First-principles data

crystal	symmetry	system	method	remark	result
monoclinic Ba₃HfZr₂As₆	No. 12	-	r²SCAN	-	elastic-constant Debye temperature T_D 285.9 K
amorphous Al50Si50 oxynitride with 38% N	-	-	r2SCAN+rVV10	a learned potential made the glass; this method failed its lab check; its conductivities tend to be low	Allen-Feldman thermal conductivity at room temperature 1.27 W m⁻¹ K⁻¹; coefficient of thermal diffusivity at room temperature 0.585 mm²/s
VBO4	I-4	-	HSE	-	calculated direct gap E_g^dir 4.54 eV
Fe₂O₃(011̄2) (R3̄c)/MoS₂(0001) (P6₃/mmc)	-	-	r2SCAN+rVV10 with HSE06 band edges	-	valence band offset ΔE_v (positive if lower in MoS₂) -0.99 eV; conduction band offset ΔE_c (positive if lower in MoS₂) 1.01 eV
triclinic KMgH₉C₂O₁₀	No. 2	-	r²SCAN	-	V_zz(K) 1.83 ×10²¹ V/m²; EFG asymmetry parameter η at the K site 0.68; K quadrupolar coupling constant C_Q (absolute value) 2.67 MHz; highest K NQR frequency 1.43 MHz; V_zz(Mg) 0.33 ×10²¹ V/m²; EFG asymmetry parameter η at the Mg site 0.29
SnWO5	P1	-	r2SCAN+rVV10	-	ΔE_f -2.13 eV/atom
ZrNi6Al	P4/mmm	Zn substituting for Ni (next to 4 Al and 8 Ni), 1 in 24	r²SCAN	-	mean density of states in a window of roughly ±0.4 eV centred on E_F 0.481 states/eV per atom
hexagonal Ti₆AlSi	No. 187	(101̄1) surface, outermost layer TiAl, subsurface TiSi	r²SCAN	-	work function φ 3.93 eV
triclinic C₁₅H₁₉ClO₃	No. 2	-	r2SCAN+rVV10	-	energy above the hull (EAH) 155 meV/atom; cohesive energy 4.72 eV/atom; density 1.32 g/cm3
MnCoZn2	P4/mmm	-	AM05	-	net magnetic moment μ 1.06 Bohr magnetons per atom
tetragonal CO₂	No. 136	relaxed from P41212	r2SCAN+D4	-	ΔE_f -1.40 eV/atom
CdGa2SnAs4	I-42m	-	r2SCAN+rVV10	-	Pugh's ductility index (B/G) 1.91; longitudinal sound velocity v_L 4.47 km s⁻¹; transverse wave speed c_T 2.48 km s⁻¹; average acoustic velocity 2.77 km s⁻¹; T_Debye 281 K; minimum lattice thermal conductivity 0.61 W m⁻¹ K⁻¹
monolayer HfSe2 on Sc(0001)	-	-	r2SCAN+rVV10 with HSE06 band edges	this method failed a lab check: a barrier's change between two contacts, against spectra	n-type Schottky barrier height 0.15 eV; p-type Schottky barrier height 0.986 eV
NaScSi₂O₆ pyroxene	-	-	r²SCAN	-	Fröhlich coupling constant α for electrons 7.82; dimensionless Fröhlich hole–phonon coupling constant 4.28; hole polaron binding energy 364 meV; effective mass of the hole polaron 6.9 mₑ; average energy of the polar longitudinal-optic modes 80 meV
IrCu3	I4/mmm	-	GGA-PBEsol	-	lowest optical phonon frequency at Γ (imaginary shown as negative) 144.9 cm^-1; phonon contribution to the basal-plane electrical resistivity at room temperature 14.59 uOhm cm; phonon resistivity ρ_ph parallel to c at room temperature 29.99 uOhm cm; λ 0.180; 300 K electron mean free path 7.988 nm
BaPd2As2	P4/mmm	neutral As vacancy, As-rich	r²SCAN	-	formation enthalpy 1.66 eV
hexagonal Gd2O2S	P-3m1	(11-20) surface, 7.6 Å film	HSE03	-	E_vac − E_CBM 1.67 eV
tetragonal Mg₂ScZrAu₂Ag₂	No. 115	-	GGA-PBEsol	-	cell volume per atom 18.3 Å³/atom
monoclinic Ti(SO₃)₂	No. 14	-	r2SCAN + spin-orbit coupling	-	spin-splitting energy ΔE (VB) 0.00 meV; α (VB spin splitting) 0.00 eV Å; SOC-induced conduction-band spin splitting 0.00 meV; k-linear conduction-band spin-splitting coefficient 0.00 eV Å
monoclinic Zr₈C₃O₂	No. 12	-	r²SCAN	-	V_zz(O) -1.81 ×10²¹ V/m²; EFG asymmetry parameter η at the O site 0.86; O quadrupolar coupling constant C_Q (absolute value) 1.12 MHz; highest O NQR frequency 0.303 MHz
tetragonal Ba₄Hf₃O₁₀	No. 139	-2% uniaxial strain parallel to [001]	HSE	-	cell volume per atom 15.1 Å³/atom
tetragonal TiNi₃Zn₂	No. 123	-	r²SCAN	-	mean net atomic charge of Ti from Bader analysis 1.25 e; mean net atomic charge of Ni from Bader analysis -0.56 e; mean net atomic charge of Zn from Bader analysis 0.21 e
Ba2HfTaO6	P4/mmm	+2% biaxial strain in the (110) plane	MACE-MPA-0 (machine-learned potential)	-	strain energy 10.38 meV/atom; mean in-plane normal stress in the tension-positive convention 5.508 GPa
hexagonal CaMn₆GaGe₅	No. 187	-	r²SCAN	-	distance between nearest germanium atoms 2.50 Å; closest Mn–Ge contact distance 2.56 Å; closest Mn–Ga contact distance 2.58 Å; closest Ca–Ge contact distance 2.85 Å